Simulation summary

With r2SCAN meta-GGA, we obtain for NbZrBi₃O₉ in P2₁ a calculated E_g of the non-polar reference phase of 2.86 eV.